Meep, on r²SCAN predicts that B3 Fe1 Ni2 (Cmcm, No. 63) (gap: HSE06, wavelength: 193, period: 100, width: 30, height: 150) has a wire-grid extinction ratio at 193 nm of 27.8 dB and a wire-grid transmittance at 193 nm of 28 %.